DFT results

Ag1 Pt1 Zn2 [P4/mmm] was studied in DFT (r2SCAN), where its volume of the conventional unit cell equals 58.91 Å³ and its number of formula units Z equals 1.
Ga1 Na1 O4 Sn1 [I-4] was studied in MS1, where its conventional cell volume equals 226.0 Å³ and its number of formula units Z equals 2.
Within GAM, Ba8 Bi4 Ca1 N4 Sr3 [I4/mmm] is found to have a volume of the unit cell of 1372 Å³, a number of formula units Z of 2 and a volume per atom of 34.30 Å³.
Within DFT (PBEsol), O16 Ta3 V1 Zn6 [Cm] is found to have a unit cell volume (Z = 2) of 614.6 Å³.